Simulation summary

r2SCAN gives LaZrNi2P2 (P-3m1, #164) an enthalpy of formation of -1.24 eV/atom. r2SCAN gives Ti6RhZn5 (Immm, #71) an enthalpy of formation of -0.31 eV/atom. r2SCAN gives MoNi4Rh (C2/m, #12) an enthalpy of formation of 0.00 eV/atom. WC predicts that Ba2Sr2N2FBr (P2/m) (remark: doubtful: it includes the strain energy of another functional's geometry) has an enthalpy of formation of -1.83 eV/atom. r2SCAN predicts that HfPdH (P4/nmm, #129) has a K0 of 164 GPa. r2SCAN predicts that RbLiZnH4 (P21/m) has a Rb 4p orbital occupancy per atom of 6.0, a barycentre of the filled part of the Rb 4p band referenced to the valence band edge Ev of -10.02 eV, a Zn 3d orbital occupancy per atom of 10, a barycentre of the filled part of the Zn 3d band referenced to the valence band edge Ev of -5.15 eV, a H 1s orbital occupancy per atom of 1.6 and a barycentre of the filled part of the H 1s band referenced to the valence band edge Ev of -1.66 eV. HSE06 gives NaLiPaS3 (P21/m, #11) a theoretical E_gap of 2.08 eV. PET-MAD-S 1.6 (machine-learned potential) gives ZnCN2 (R-3m) a lowest zone-centre optic mode frequency (negative when imaginary) of 163.1 cm⁻¹. r2SCAN gives Ac2SnS5 (Pbam, #55) an average Ac Bader charge of 2.08 e, an average Sn Bader charge of 1.63 e and an average S Bader charge of -1.16 e. r2SCAN predicts that W2Ni3Ir4 (C2/m, #12) has an imaginary part of the interband dielectric function at 3 eV of 31 and an imaginary part of the interband dielectric function at 5 eV of 10. r2SCAN+rVV10 gives Rb3K2AuSb2 (R-3m, #166) an EFG Vzz (K) of 1.41 ×10²¹ V/m², a K-site field-gradient asymmetry parameter of 0.00, a K quadrupolar coupling constant CQ (absolute value) of 2.06 MHz, a highest nuclear quadrupole resonance frequency of potassium of 1.03 MHz, an EFG Vzz (Sb) of 13.0 ×10²¹ V/m² and a Sb-site field-gradient asymmetry parameter of 0.00. HSE06 gives C20H14N4 (P-1, #2) a theoretical E_gap of 2.67 eV. r2SCAN predicts that Ba2AmSbO6 (R-3, #148) has an in-plane (ab) electron effective mass of 3.4 mₑ and an electron effective mass along c of 2.6 mₑ. r2SCAN+rVV10 gives TlCuBr5 (C2/c, #15) a magnitude of ms(Cu) with SOC of 0.28 μB. r2SCAN+SOC predicts that a neutral Ag-on-Ca antisite in CaYAgCu (F-43m) (32-atom cell) has a D(E) averaged from about 0.4 eV below to about 0.4 eV above EF of 0.680 states/eV per atom. r2SCAN predicts that La4PdAl (P21/m, #11) has an imaginary part of the interband dielectric function at 3 eV of 10 and an imaginary part of the interband dielectric function at 5 eV of 5.5. r2SCAN gives CaMgPd6 (P4/mmm, #123) an optical reflectivity R at 450 nm of 52 %, an optical reflectivity R at 550 nm of 55 %, an optical reflectivity R at 633 nm of 54 % and an optical reflectivity R at 650 nm of 54 %. r2SCAN+rVV10 with HSE06 band edges gives antisite In on the Se sublattice (InSe) in indium(III) selenide (In2Se3) (Imm2, #44) (site 2a at 0 0 0.28, in the growth that favours it most) (remark: further charges may be stable) a formation energy at the VBM for charge state +1 of 0.60 eV and a formation energy at the VBM for charge state -1 of 2.77 eV. r2SCAN predicts that Ba3In3Ga (C2/m, #12) has a Ba 5p orbital occupancy per atom of 6.0, a band center ε_5p − EF of occupied Ba states of -14.12 eV, an In 5s orbital occupancy per atom of 1.4, a band center ε_5s − EF of occupied In states of -5.03 eV, an In 5p orbital occupancy per atom of 2.6 and a band center ε_5p − EF of occupied In states of -1.49 eV. r2SCAN+rVV10 shifted to the HSE06 gap gives C3H14F5N (P-1, #2) a static refractive index n(0) of 1.40, an electronic dielectric constant of 1.97, a refractive index at a wavelength of 589 nm of 1.41, a long-wavelength Δn of 0.033, a birefringence Δn at 589 nm of 0.034 and a reciprocal dispersive power of 100. r2SCAN predicts that N hopping between interstitial positions in rhombohedral lithium tantalate (q=-3) has an Em (3D) of 1.34 eV. r2SCAN gives TaCoAs (Pnma, #62) a plasma frequency of 2.55 eV, an rms Fermi velocity ⟨v_F²⟩^(1/2) of 3.06 ×10⁵ m/s, a product of electrical resistivity ρ and carrier mean free path λ of 25.2 ×10⁻¹⁶ Ω m², a min. plasma freq. of 2.52 eV, a ħω_p (max) of 2.56 eV and a ρ × λ (best axis) of 22.1 ×10⁻¹⁶ Ω m². rev-vdW-DF2 predicts that Sn2GeS6 (R-3, #148) (on the lattice of Sn2GeSe6) has a theoretical E_gap of 0.73 eV. r2SCAN gives K3B3O4(OH)4·2H2O (Cmc21, #36) an enthalpy of formation of -1.79 eV/atom. r2SCAN predicts that Zr2V4Ga3C3 (C2/c, #15) has a Zr 4d orbital occupancy per atom of 3.0, a band center ε_4d − EF of occupied Zr states of -2.89 eV, a V 3d orbital occupancy per atom of 3.9, a band center ε_3d − EF of occupied V states of -2.61 eV, a Ga 4s orbital occupancy per atom of 1.0 and a band center ε_4s − EF of occupied Ga states of -7.31 eV. r2SCAN+rVV10 gives amorphous Hf51Sc49 oxide (remark: a learned potential made the glass) a density (d) of 7.020 g/cm^3, an elastic modulus of 146.575 GPa, a mean cation coordination number of 6.159, a mean bond length ⟨d⟩ of 2.110 angstrom and a formation energy E_f of -3.775 eV/atom. r2SCAN predicts that TiRhGa (P-62m, #189) has a worst-axis ρ0λ of 49.6 ×10⁻¹⁶ Ω m². r2SCAN+U predicts that CaMnSnO4 (Imma, #74) has a Mn 3d orbital occupancy per atom of 5.2, a barycentre of the filled part of the Mn 3d band referenced to the valence band edge Ev of -2.70 eV, a Sn 5s orbital occupancy per atom of 0.7, a barycentre of the filled part of the Sn 5s band referenced to the valence band edge Ev of -7.66 eV, a Sn 5p orbital occupancy per atom of 0.9 and a barycentre of the filled part of the Sn 5p band referenced to the valence band edge Ev of -5.32 eV. PBEsol predicts that the (11-20) surface of LaAgSeTe (R-3m) (9.5 Å film) has a surface energy per unit area of 0.45 J/m^2. r2SCAN predicts that Sc2MnPt9 (P4/mmm, #123) has a magnitude of ms(Mn) with SOC of 4.12 μB and a total spin magnetic moment with spin-orbit coupling of 4.59 μB per formula unit. r2SCAN+U+rVV10 gives TlFe2Cl6 (C2, #5) a bandgap pressure coefficient αP of -22.1 meV/GPa, a theoretical change in band gap per unit volumetric strain of 0.28 eV, a theoretical direct band gap deformation potential ∂Eg,dir/∂ln V of 0.25 eV, a d ln μ/d ln V of the magnetic moment μ of 0.03 and an inverse volume compressibility of 12.5 GPa. r2SCAN gives the (110) surface of L10 TaIr (8.1 Å film) a surface energy per unit area of 3.18 J/m^2.